The (11-2) surface of Ga4NbO8 (C2/m) was studied in r2SCAN, where its E_surf equals 1.01 J m-2. cubic Zr₃Fe₃N (Fd3̄m, cubic) was studied in r2SCAN, where its V/N equals 15.0 Å3/atom. Within r2SCAN+rVV10 with HSE06 band edges, an oxygen-site vacancy in cubic antiperovskite K₃OI (remark: further charges may be stable) is found to have a (2+/1+) double donor level above the valence band of 0.60 eV, a (2+/1+) double donor level below the conduction band of 1.78 eV, a (1+/0) donor level above the valence band of 2.10 eV and a (1+/0) donor level below the conduction band of 0.27 eV. Within PET-OMat-S (machine-learned potential), monoclinic Cu₂SnTe₃ (Cc, monoclinic) is found to have a V/N of 29.4 Å3/atom. Within HSE06, fluorine substituting for tellurium in monoclinic InSiTe₃ (C2/m, monoclinic) (Wyckoff 8j, x = 0.24, y = 0.17, z = 0.74) is found to have a (1+/0) donor level above the valence band of 1.07 eV and a (1+/0) donor level below the conduction band of 0.03 eV. hexagonal TaCo₃B₂ (P6/mmm, hexagonal) was studied in r2SCAN, where its ρλ along the worst axis equals 22.7 ×10⁻¹⁶ Ω m². Titanium substituting for scandium in C-type scandium sesquioxide was studied in the study of a defect in HSE06 (with r2SCAN's lattice and size correction), where its HSE06 donor charge transition level below the conduction band minimum equals 2.06 eV, its HSE06 acceptor ionisation energy of the defect, measured from the top of the valence band equals 5.36 eV and its HSE06-calculated depth ΔE of the deepest defect level from the closer of Ec and Ev equals 2.06 eV. Ti8CoZn3 (P4/mmm) (+4.5% shear strain between [110] and [001]) was studied in r2SCAN, where its net magnetic moment μ equals 0.04 μB/atom. Within r2SCAN, tetragonal NaSrRuO₄ (I4mm, tetragonal) is found to have an in-plane electron effective mass m*ab of 0.18 m_0. Co4Ni3 (Immm) was studied in r2SCAN, where its bare conduction-electron plasma energy Ep equals 6.97 eV, its smallest eigenvalue of the unscreened plasma frequency tensor equals 6.52 eV, its position of the lowest plasmon resonance equals 11.99 eV, its −ε′/ε″ (633 nm) equals 0.40, its opaque-surface solar absorptance α_sol equals 29 % and its visible light transmission (VLT) through a 10 nm film equals 19 %. Within r2SCAN+rVV10, Cs2SnIBrCl2 (I4mm) is found to have an average Bader volume of Cs of 40.4 Å³, an average Bader volume of Sn of 21.6 Å³, an average Bader volume of I of 58.5 Å³, an average Bader volume of Br of 47.6 Å³ and an average Bader volume of Cl of 32.1 Å³. Within r2SCAN+U+rVV10, tetragonal K₂WBr₂Cl₄ (I4/m, tetragonal) is found to have an elastic modulus c16 of 0.1 GPa.